DFT results

## monoclinic gallium telluride (C2/m, monoclinic), holes
HSE06 + SOC results
Seebeck coefficient at 900 K (doping 1e+18 per cm³): 606 μV/K
Seebeck coefficient at 900 K (doping 1e+19 per cm³): 408 μV/K
Seebeck coefficient at 900 K (doping 1e+20 per cm³): 215 μV/K
Seebeck coefficient at 900 K (doping 1e+21 per cm³): 68 μV/K

## NaInCr₂O₈·2H₂O (C2/m, monoclinic), holes
HSE06 + SOC results
Seebeck coefficient at 900 K (doping 1e+18 per cm³): 837 μV/K
Seebeck coefficient at 900 K (doping 1e+19 per cm³): 639 μV/K
Seebeck coefficient at 900 K (doping 1e+20 per cm³): 441 μV/K
Seebeck coefficient at 900 K (doping 1e+21 per cm³): 246 μV/K